Simulation summary

Q: What does r²SCAN give for orthorhombic Sc2ZrRhC4 (scandium zirconium rhodium carbide) (Immm, #71) (spin-restricted)?
A: The crystal density is 5.86 g/cm3, the E_coh is 6.80 eV/atom and the density of states at the Fermi level is 0.242 per eV per atom.

Task: estimate the r²SCAN result for cubic Na2LiNiH6 (sodium lithium nickel hydride) (Fm-3m, #225).
Answer: crystal density 2.23 g/cm3, decomposition energy (negative if stable) 47 meV per atom, E_coh 2.49 eV/atom and density of states at the Fermi level 0.11 per eV per atom

Task: estimate the r²SCAN result for tetragonal BaLa2Se4 (barium lanthanum selenide) (I-42d, #122).
Answer: crystal density 6.02 g/cm3, decomposition energy (negative if stable) 15 meV per atom and E_coh 5.22 eV/atom

Task: estimate the GGA-PBE result for monoclinic bismuth vanadate (P21/m, #11).
Answer: crystal density 5.47 g/cm3
As measured, BiVO4 (pucherite, Pbcn) has a density of 6.57 g/cm³.

Task: estimate the r²SCAN result for trigonal Tl4MnS3 (thallium manganese sulfide) (P3m1, #156).
Answer: crystal density 7.08 g/cm3, decomposition energy (negative if stable) 80 meV per atom and E_coh 3.08 eV/atom

Task: estimate the r²SCAN result for tetragonal Li2ZnGeS4 (I-4, #82).
Answer: crystal density 2.91 g/cm3, decomposition energy (negative if stable) -22 meV per atom and E_coh 3.58 eV/atom
In the lab, Li2ZnGeS4 (α, orthorhombic) shows a density of 2.922 g/cm³ (X-ray density).

Q: What does r²SCAN give for trigonal KLaCd2O4 (potassium lanthanum cadmium oxide) (P-3m1, #164)?
A: The crystal density is 5.57 g/cm3, the decomposition energy (negative if stable) is 46 meV per atom and the E_coh is 4.30 eV/atom.

Task: estimate the r²SCAN result for trigonal EuCuZnP2 (europium copper zinc phosphide) (P3m1, #156).
Answer: crystal density 6.14 g/cm3, decomposition energy (negative if stable) 17 meV per atom, E_coh 3.64 eV/atom and density of states at the Fermi level 0.62 per eV per atom

Q: What does r²SCAN give for monoclinic Na2CoFe2O5 (sodium cobalt iron oxide) (P21, #4)?
A: The crystal density is 3.79 g/cm3, the decomposition energy (negative if stable) is 55 meV per atom and the E_coh is 4.66 eV/atom.

Task: estimate the r²SCAN+U+rVV10 result for O'3-NaNiO2 (C2/m).
Answer: crystal density 4.86 g/cm3 and decomposition energy (negative if stable) -27 meV per atom
In the lab, it shows a density of 4.72 g/cm³ (monoclinic low-temperature form).

Q: What does r²SCAN give for orthorhombic Zr-Ti compound Zr8Ti (Pmmm, #47)?
A: The crystal density is 6.37 g/cm3, the decomposition energy (negative if stable) is 20 meV per atom, the E_coh is 5.56 eV/atom and the density of states at the Fermi level is 0.85 per eV per atom.

Task: estimate the r²SCAN+rVV10 result for orthorhombic NiTa2Se2S3 (Cmcm, #63).
Answer: crystal density 6.76 g/cm3, decomposition energy (negative if stable) 12 meV per atom, E_coh 5.51 eV/atom and density of states at the Fermi level 0.16 per eV per atom

Q: What does r²SCAN+rVV10 give for tetragonal BaSr(O2)2 (P4/mmm, #123)?
A: The crystal density is 5.28 g/cm3, the decomposition energy (negative if stable) is 35 meV per atom and the E_coh is 4.72 eV/atom.

Task: estimate the r²SCAN+rVV10 result for 1T-zirconium disulfide.
Answer: crystal density 3.76 g/cm3, decomposition energy (negative if stable) -55 meV per atom and E_coh 5.84 eV/atom
Experimentally, ZrS2 (P-3m1) has a density of 3.78 g/cm³ and a cohesive energy of 5.98 eV per atom (heats of formation).

Task: estimate the r²SCAN+rVV10 result for NaBiCl4 (I41/a).
Answer: crystal density 4.07 g/cm3, decomposition energy (negative if stable) 42 meV per atom and E_coh 2.98 eV/atom

Task: estimate the r²SCAN result for cubic copper tantalum telluride (P-43m, #215).
Answer: crystal density 6.91 g/cm3, decomposition energy (negative if stable) -96 meV per atom and E_coh 3.92 eV/atom

Q: What does r²SCAN give for CeRh3B (Pm-3m)?
A: The crystal density is 10.24 g/cm3, the decomposition energy (negative if stable) is -16 meV per atom, the E_coh is 6.09 eV/atom and the density of states at the Fermi level is 0.81 per eV per atom.

Task: estimate the r²SCAN result for hexagonal CaCoNi2B2 (calcium cobalt nickel boride) (P6/mmm, #191).
Answer: crystal density 6.09 g/cm3, E_coh 5.07 eV/atom and density of states at the Fermi level 0.25 per eV per atom

Q: What does r²SCAN give for In4PbBi5 (I-4)?
A: The crystal density is 7.10 g/cm3, the decomposition energy (negative if stable) is 52 meV per atom, the E_coh is 2.40 eV/atom and the density of states at the Fermi level is 0.31 per eV per atom.

Q: What does r²SCAN give for cubic NaWO3 (sodium tungsten oxide) (Pm-3m, #221)?
A: The crystal density is 7.27 g/cm3, the decomposition energy (negative if stable) is 4 meV per atom, the E_coh is 5.80 eV/atom and the density of states at the Fermi level is 0.19 per eV per atom.

Task: estimate the r²SCAN+rVV10 result for SrSm2Se4 (I-42d).
Answer: crystal density 6.58 g/cm3 and decomposition energy (negative if stable) 9 meV per atom

Task: estimate the r²SCAN result for URh6Si4 (P-6m2).
Answer: crystal density 10.10 g/cm3, E_coh 6.12 eV/atom and density of states at the Fermi level 0.33 per eV per atom

Q: What does r²SCAN give for NiIr3AlSi3 (R3)?
A: The crystal density is 11.95 g/cm3, the decomposition energy (negative if stable) is 75 meV per atom, the E_coh is 6.14 eV/atom and the density of states at the Fermi level is 0.07 per eV per atom.

Q: What does GGA-PBE give for orthorhombic Ag2YScO4 (silver yttrium scandium oxide) (Pnnm, #58)?
A: The crystal density is 5.56 g/cm3, the decomposition energy (negative if stable) is 19 meV per atom and the E_coh is 5.49 eV/atom.

Q: What does r²SCAN give for rhombohedral Sr2HfSnN4 (strontium hafnium tin nitride) (R-3m, #166)?
A: The crystal density is 7.65 g/cm3 and the E_coh is 5.05 eV/atom.

Task: estimate the r²SCAN result for trigonal LiScMo3O8 (lithium scandium molybdenum oxide) (P3m1, #156).
Answer: crystal density 5.53 g/cm3, decomposition energy (negative if stable) -28 meV per atom and E_coh 5.98 eV/atom
As measured, it has a density of 5.51 g/cm³ (powder).

Q: What does r²SCAN+rVV10 give for rhombohedral K3Au3Sb2 (potassium gold antimonide) (R-3m, #166)?
A: The crystal density is 6.71 g/cm3, the decomposition energy (negative if stable) is -31 meV per atom and the E_coh is 2.98 eV/atom.

Task: estimate the r²SCAN result for trigonal FeTi2N3 (iron titanium nitride) (P-3m1, #164).
Answer: crystal density 5.63 g/cm3, E_coh 6.04 eV/atom and density of states at the Fermi level 0.46 per eV per atom

Q: What does r²SCAN+rVV10 give for monoclinic rubidium tetrabromoaurate (P21/c, #14)?
A: The crystal density is 5.11 g/cm3 and the E_coh is 2.62 eV/atom.
When RbAuBr4 (phase not stated) is measured, the density is 4.92 g/cm³ (pycnometry).

Task: estimate the r²SCAN+rVV10 result for tetragonal ZnInGaTe4 (zinc indium gallium telluride) (I-4, #82).
Answer: crystal density 5.64 g/cm3 and E_coh 2.94 eV/atom

Q: What does r²SCAN+rVV10 give for trigonal Rb-Pt-Zn compound Rb2PtZn (P-3m1, #164)?
A: The crystal density is 5.23 g/cm3, the decomposition energy (negative if stable) is 215 meV per atom, the E_coh is 2.47 eV/atom and the density of states at the Fermi level is 0.32 per eV per atom.

Q: What does r²SCAN give for tetragonal Li2SiS3 (P42/mnm, #136)?
A: The crystal density is 1.88 g/cm3, the decomposition energy (negative if stable) is 12 meV per atom and the E_coh is 3.98 eV/atom.
Measurements on Li2SiS3 (equilibrium orthorhombic, Cmc21) find a density of 1.97 g/cm³ (calculated from lattice parameters).